Simulation summary

compound  space group  method  elastic constant C11 [GPa]  elastic constant C12 [GPa]  elastic constant C13 [GPa]  elastic constant C22 [GPa]  elastic constant C23 [GPa]  elastic constant C33 [GPa]
DyAuAl  No. 62  r2SCAN  169  62.7  68.3  175  85.7  159